According to r2SCAN, monoclinic LaO6RuSr2 [P21/c] has a C11 of 192 GPa, a C12 of 125 GPa, a C13 of 85.4 GPa, a C22 of 204 GPa, a C23 of 79.4 GPa and a C33 of 231 GPa. At the r2SCAN level, orthorhombic Gd3Ni [Pnma] shows a C44 of 17.3 GPa, a C55 of 22.0 GPa and a C66 of 20.5 GPa. At the r2SCAN level, cubic MgNd4Ru [F-43m] shows a C11 of 78.6 GPa, a C12 of 36.1 GPa and a C44 of 21.1 GPa. At the r2SCAN level, Ni2CuZn5 [I4/mmm] shows a C11 of 216 GPa, a C12 of 76.8 GPa, a C13 of 133 GPa, a C33 of 162 GPa, a C44 of 90.6 GPa and a C66 of 37.6 GPa. At the r2SCAN level, tetragonal CoPt4 [I4/m] shows a C16 of -21.4 GPa. According to r2SCAN+U, MgFeV(P2O7)2 [P1] has a C24 of 15.2 GPa, a C25 of 5.3 GPa, a C26 of 1.0 GPa, a C34 of 9.7 GPa, a C35 of 10.4 GPa and a C36 of 11.4 GPa. According to r2SCAN, rhombohedral CaGeSi [R-3m] has a C11 of 127 GPa, a C12 of 50.3 GPa, a C13 of 30.6 GPa, a C33 of 94.3 GPa, a C44 of 45.2 GPa and a C14 of 13.2 GPa. At the r2SCAN level, orthorhombic KIO2F2 (potassium difluoroiodate) [Pca21] shows a C44 of 13.2 GPa, a C55 of 6.2 GPa and a C66 of 8.1 GPa. At the r2SCAN level, tetragonal AsVZr [I4/mmm] shows a C11 of 197 GPa, a C12 of 132 GPa, a C13 of 100 GPa, a C33 of 252 GPa, a C44 of 77.4 GPa and a C66 of 151 GPa. At the r2SCAN level, orthorhombic AlMgZn [Pnma] shows a C11 of 100 GPa, a C12 of 40.5 GPa, a C13 of 46.4 GPa, a C22 of 131 GPa, a C23 of 35.6 GPa and a C33 of 143 GPa. At the r2SCAN level, monoclinic Ag2ScSe4Y [P2/m] shows a C11 of 74.0 GPa, a C12 of 45.9 GPa, a C13 of 54.5 GPa, a C22 of 118 GPa, a C23 of 47.6 GPa and a C33 of 102 GPa. At the r2SCAN+rVV10 level, Ca2LaInSe4 [P2/m] shows a C44 of 33.3 GPa, a C55 of 36.6 GPa, a C66 of 24.1 GPa, a C15 of -18.3 GPa, a C25 of 10.7 GPa and a C35 of 1.3 GPa. According to r2SCAN, V4W2Al3 [P-1] has a C24 of 0.0 GPa, a C25 of 24.3 GPa, a C26 of -19.2 GPa, a C34 of -1.6 GPa, a C35 of -28.6 GPa and a C36 of 13.0 GPa. At the r2SCAN+rVV10 level, cubic Cl6TeTl2 [Fm-3m] shows a C11 of 33.3 GPa, a C12 of 17.6 GPa and a C44 of 12.7 GPa. According to r2SCAN, Sr2PdPtGa4 [Amm2] has a C11 of 88.1 GPa, a C12 of 67.0 GPa, a C13 of 33.9 GPa, a C22 of 130 GPa, a C23 of 36.1 GPa and a C33 of 79.4 GPa. According to r2SCAN+rVV10, orthorhombic C7H9Br4NTi [Aea2] has a C44 of 6.1 GPa, a C55 of 0.3 GPa and a C66 of 0.5 GPa. According to r2SCAN, monoclinic Al4Ge2W3 [C2] has a C44 of 66.1 GPa, a C55 of 78.3 GPa, a C66 of 137 GPa, a C15 of -1.0 GPa, a C25 of 3.5 GPa and a C35 of 19.5 GPa. At the r2SCAN level, LaScCu4 [P6/mmm] shows a C11 of 142 GPa, a C12 of 85.1 GPa, a C13 of 58.6 GPa, a C33 of 105 GPa and a C44 of 13.3 GPa. At the r2SCAN level, Sc6Ir7Ga16 [Fm-3m] shows a C11 of 177 GPa, a C12 of 129 GPa and a C44 of 73.9 GPa. According to r2SCAN, monoclinic As4Fe4Zr3 [Pm] has a C44 of 71.4 GPa, a C55 of 50.1 GPa, a C66 of 98.9 GPa, a C15 of -3.9 GPa, a C25 of -4.8 GPa and a C35 of -16.2 GPa. At the r2SCAN+rVV10 level, C11H11CuNO7 [P-1] shows a C45 of -1.6 GPa, a C46 of 1.4 GPa and a C56 of 2.3 GPa. According to r2SCAN, tetragonal ordered CuIn0.5Al0.5S2 [I-4] has a C16 of -0.7 GPa. According to r2SCAN, orthorhombic NP2V4 [Pbam] has a C11 of 421 GPa, a C12 of 199 GPa, a C13 of 180 GPa, a C22 of 323 GPa, a C23 of 74.9 GPa and a C33 of 297 GPa. According to r2SCAN, monoclinic O28Ta5Y11 [Pm] has a C44 of 88.5 GPa, a C55 of 74.4 GPa, a C66 of 107 GPa, a C15 of -2.9 GPa, a C25 of 0.4 GPa and a C35 of 0.9 GPa.